Computed values

Y2Al3Si2 [C2/m] was studied in DFT (r2SCAN), where its interband part of Im ε(ω) at a photon energy of 0.5 eV equals 34, its interband part of Im ε(ω) at a photon energy of 0.75 eV equals 34, its interband part of Im ε(ω) at a photon energy of 1 eV equals 33, its interband part of Im ε(ω) at a photon energy of 1.25 eV equals 31, its interband part of Im ε(ω) at a photon energy of 1.5 eV equals 29 and its interband part of Im ε(ω) at a photon energy of 2 eV equals 28. An Al atom occupying a C lattice site in PtCs2C2 [P-3m1] (in the growth environment that most promotes this defect) was studied in r2SCAN with HSE06 band edges, where its formation energy with the Fermi level at midgap equals 4.53 eV. Fm-3m LaTe(100) on I41/amd YVO4(110) was studied in r2SCAN+rVV10 with HSE06 band edges (remark: this method failed a lab check: a barrier's change between two metals on one substrate), where its Schottky barrier to the conduction band equals 0.294 eV and its Schottky barrier to the valence band equals 4.16 eV. The O vacancy in Bi3B5O12 [Pnma] (Wyckoff position 4c at (0.34, 0.25, 0.15), growth conditions giving the defect its lowest formation energy) was studied in r2SCAN+rVV10 with HSE06 band edges, where its defect formation energy of the +2 charge state for E_F at the valence band edge equals -3.47 eV, its defect formation energy of the +1 charge state for E_F at the valence band edge equals -0.66 eV, its defect formation energy of the 0 charge state for E_F at the valence band edge equals 1.46 eV, its defect formation energy of the -1 charge state for E_F at the valence band edge equals 5.31 eV and its defect formation energy of the -2 charge state for E_F at the valence band edge equals 9.25 eV. A N atom occupying an O lattice site in ZnMg4O5 [C2/m] (Wyckoff 4i, x = 0.4, y = 0, z = 0.1, growth conditions giving the defect its lowest formation energy) was studied in r2SCAN with HSE06 band edges, where its defect formation energy of the 0 charge state for E_F at the valence band edge equals 3.16 eV and its defect formation energy of the -1 charge state for E_F at the valence band edge equals 5.30 eV. AlY [Cmcm] was studied in PET-OMat-S (machine-learned potential), where its lowest zone-center optical phonon frequency (negative if imaginary) equals 123.3 cm⁻¹. Within DFT (r2SCAN), K2Li3I5 [C2/m] is found to have a computed lowest direct bandgap of 4.647 eV. The 119Sn Mössbauer resonance in stannite SnCdAg2S4 was studied in r2SCAN+rVV10, where its chemical isomer shift of tin relative to SnO2 or CaSnO3 equals 1.41 mm/s, its quadrupole splitting ΔE_Q of Sn equals -0.03 mm/s, its principal EFG component V_zz at the Sn site equals 0.40 ×10²¹ V/m² and its electric field gradient asymmetry η at the tin nucleus equals 0.00. Within DFT (r2SCAN), wurtzite MgO is found to have a single-crystal elastic constant C11 of 204 GPa, a single-crystal elastic constant C12 of 104 GPa, a single-crystal elastic constant C13 of 99.1 GPa, a single-crystal elastic constant C33 of 122 GPa and a single-crystal elastic constant C44 of 65.1 GPa. MgZn2-type Os2Dy was studied in DFT (r2SCAN), where its ω_p equals 4.03 eV, its RMS Fermi velocity equals 3.26 ×10⁵ m/s, its ρλ equals 10.6 ×10⁻¹⁶ Ω m², its minimum plasma energy ħω_p equals 3.78 eV, its largest principal plasma frequency equals 4.50 eV and its best-axis ρλ equals 8.17 ×10⁻¹⁶ Ω m². Within HSE06 + SOC, holes in La3Y13O24 [C2] is found to have a Seebeck coefficient (1e+18 cm⁻³ doping, 300 K) of 667 uV/K, a Seebeck coefficient (1e+19 cm⁻³ doping, 300 K) of 469 uV/K, a Seebeck coefficient (1e+20 cm⁻³ doping, 300 K) of 271 uV/K and a Seebeck coefficient (1e+21 cm⁻³ doping, 300 K) of 74 uV/K. NbNaS3 [R-3] was studied in SevenNet-0+D3(BJ) (machine-learned potential), where its lowest zone-center optical phonon frequency (negative if imaginary) equals 66.26 cm⁻¹. Within DFT (PBEsol), a neutral Sc vacancy (12-fold site) in Y2Sc2O [P4/mmm] (30-atom cell, from the pure elements) is found to have a formation energy of 1.7 eV. Within r2SCAN+U+rVV10, Ni(NH3)2C2O4 [C2/c] is found to have a valence-band separation E_v1 − E_v2 within the VBM spin channel of 0.33 eV. Electrons in Ca2HfTiO6 [P21/c] was studied in r2SCAN + SOC, where its Seebeck coefficient (1e+18 cm⁻³ doping, 300 K) equals -607 uV/K, its Seebeck coefficient (1e+19 cm⁻³ doping, 300 K) equals -413 uV/K, its Seebeck coefficient (1e+20 cm⁻³ doping, 300 K) equals -248 uV/K and its Seebeck coefficient (1e+21 cm⁻³ doping, 300 K) equals -118 uV/K. Within DFT (PBEsol), RhAuS2 [R-3m] is found to have a lowest zone-center optical phonon frequency (negative if imaginary) of 84.02 cm⁻¹. Within hybrid DFT (HSE06), W2GaC [R3m] is found to have a lowest zone-center optical phonon frequency (negative if imaginary) of 109.5 cm⁻¹. Within r2SCAN+rVV10 with HSE06 band edges, Sb on the In site in Ga2InSb3 [Cc] (remark: further charges may be stable) is found to have a PL FWHM (300 K, electron capture, initial charge +2) of 0.20 eV. PbSiO4 [C2221] was studied in DFT (PBEsol), where its lowest zone-center optical phonon frequency (negative if imaginary) equals 42.65 cm⁻¹. Within DFT (r2SCAN), Cr9In7S24 [Cm] is found to have a ΔE_f of -0.9 eV per atom. Within r2SCAN+rVV10 with HSE06 band edges, Se on the S site in AgLaBaSe2S [Cmcm] (in the growth environment that most promotes this defect) is found to have a defect formation energy of the 0 charge state for E_F at the valence band edge of -0.02 eV. InSn2Bi [I-42d] was studied in r2SCAN+rVV10, where its electron occupation of the 5p subshell per tin atom equals 2.5, its centroid of the occupied Sn 5p PDOS (E_F = 0) equals -2.69 eV, its electron occupation of the 6s subshell per bismuth atom equals 1.7, its centroid of the occupied Bi 6s PDOS (E_F = 0) equals -11.49 eV, its electron occupation of the 6p subshell per bismuth atom equals 3.2 and its centroid of the occupied Bi 6p PDOS (E_F = 0) equals -3.01 eV. InTa4C2S [P-6m2] was studied in DFT (r2SCAN), where its shortest Ta–C bond length equals 2.17 Å, its shortest Ta–S bond length equals 2.58 Å and its shortest Ta–In bond length equals 3.03 Å. Cu6Ni8Co [P-3m1] was studied in DFT (r2SCAN), where its bulk modulus equals 195 GPa.